| Formula | Space group | Method | Direct optical absorption coefficient α at λ = 589 nm [per μm] | Maximum theoretical PV efficiency for a 0.5-micrometer-thick absorber (direct absorption only) [%] |
|---|---|---|---|---|
| CsPaSe3 | Pm-3m | r2SCAN shifted to the HSE06 gap with spin–orbit coupling | 21 | 32.9 |